First-principles data

Within r2SCAN, PbSnI4 [P21/m] is found to have an effective mass of electrons of 0.34 m_0.

Within PBEsol, Ga3P2As [Cc] (-1% biaxial strain in the (001) plane) (remark: doubtful) is found to have an effective mass of electrons of 0.25 m_0.